PBE run on half-Heusler TiPtSn finished: calculated smallest direct band-gap energy Eg,dir = 1.44 eV